Calculated properties

Q: What does r²SCAN+D3(BJ) give for AgCdI3 (C2/m)?
A: The cell volume V is 698.9 Å³ and the number of formula units Z is 4.